First-principles data

Task: estimate the DFT-HSE06 result for substitutional As on the N site in gallium(III) nitride.
Answer: magnetic moment (q = +1) 1 Bohr magnetons and magnetic moment (q = 0) 0 Bohr magnetons

Q: What does vdW-DF3-opt2 give for the (100) surface of Cd2SeTe (P4/nmm) (8.3 Å film)?
A: The surface electron affinity (EA) is 4.19 eV.

Task: estimate the r2SCAN+U result for monoclinic Na$_{3}$LiCrSbO$_{6}$ (C2).
Answer: Cr-projected spin moment magnitude from a calculation with spin-orbit coupling 2.47 Bohr magnetons

Task: estimate the r2SCAN+U result for clinopyroxene CaMnGe$_{2}$O$_{6}$.
Answer: incompressibility 100 GPa

Q: What does r2SCAN+rVV10 give for tetragonal ZnBeSe$_{2}$ (P$\bar{4}$m2)?
A: The calculated direct gap E$_{g}$^dir is 1.94 eV.

Task: estimate the r2SCAN+D3 result for chalcopyrite cadmium tin arsenide (I$\bar{4}$2d).
Answer: mean atomic volume 27.9 Å3/atom

Task: estimate the DFT-r2SCAN result for an orthorhombic Ca$_{2}$ZrO$_{4}$(111) slab (Pbam) (remark: on (111), next to Ca and O).
Answer: r2SCAN activation energy for H$_{2}$ dissociation from the gas phase 0.06 eV, r²SCAN barrier height ΔE‡ for dissociating adsorbed H$_{2}$ 0.21 eV, r2SCAN transition-state energy for H$_{2}$ dissociation 0.06 eV and r2SCAN final-state (FS) energy of H$_{2}$ split into neighbouring adsorbates -0.21 eV

Q: What does DFT-PBEsol give for orthorhombic ordered ScP$_{0.25}$As$_{0.75}$ (Cmmm) (under uniaxial strain of +1.5% in the [010] direction)?
A: The softest optical mode frequency at q = 0 (negative if unstable) is 112.8 cm-1.

Q: What does r2SCAN with spin–orbit coupling give for CsV3O6(TeO3)2 (P63)?
A: The spin-splitting energy ΔE (VB) is 0.00 meV and the SOC-induced conduction-band spin splitting is 16 meV.

Q: What does r2SCAN+SOC give for an orthorhombic Hf$_{3}$TiIn(110) slab (Cmcm) (film 8.1 angstroms in thickness) (remark: doubtful: it includes the strain energy of another functional's geometry)?
A: The surface energy σ is 1.87 J m-2.

Q: What does DFT-r2SCAN give for cubic InNb$_{3}$N$_{4}$ (Pm$\bar{3}$m)?
A: The solar absorptance α$_{s}$ (flat surface) is 23 %, the light transmittance τ$_{v}$ of a layer of thickness 10 nm under daylight illumination is 55 %, the localised surface plasmon Q factor (−ε$_{1}$/ε$_{2}$) for 633 nm light is 2.89, the reflectance R at λ = 633 nm is 85 %, the mean imaginary relative permittivity ε″ due to interband transitions in the 800–2500 nm range is 38.2 and the mean absorption cross section per unit volume of a small sphere in water at wavelengths from 700 to 1350 nm is 1.85 μm² per μm³.

Task: estimate the strained cells' stresses (r2SCAN) result for K4ZnGa12P10 (I-43m) (temperature: 900, bands: hse06, carriers: electrons, doping: 19).
Answer: input longitudinal modulus for the AMSET calculation 129 GPa

Q: What does r2SCAN+U give for monoclinic BaCaCrF$_{7}$ (P2/c)?
A: The pressure coefficient of the highest-frequency mode is 7.0 cm-1/GPa, the mode Grüneisen parameter γ(ω$_{max}$) is 0.73, the lowest Grüneisen parameter among modes from 50 cm-1 upward is -0.3 and the B is 65 GPa.

When N2 (solid) is measured, the refractive index is 1.22 (4 K).
Q: What does DD-PBE0 give for hexagonal nitrogen (P6$_{3}$/mmc)?
A: The reflectance R at λ = 589 nm is 1.423 %, the refractive index n (λ = 589 nm) is 1.271, the Im(ñ) at 589 nm is 0.000, the refractive index n (λ = 193 nm) is 1.295 and the Im(ñ) at 193 nm is 0.000.

Q: What does r2SCAN+U+rVV10 give for Cs2MnI2Cl2 (C2/m)?
A: The energy separation to the next valence band of the same spin is 0.17 eV.

Task: estimate the r2SCAN+U result for tetragonal BiCrWO$_{6}$ (P4$_{2}$nm) (300 K).
Answer: median mean free path of heat-carrying phonons 11 nm, median group speed of heat-conducting phonon modes 2.3 km/s and median lifetime of heat-carrying phonons 4.7 ps